Computed values

r²SCAN predicts that tetragonal Pd5In2Sb in #139 has an absorption cross section per unit volume of a small sphere in water from 400 to 700 nm of 24 μm²/μm³ and an absorption cross section per unit volume of a small sphere in water from 700 to 1350 nm of 5.2 μm²/μm³.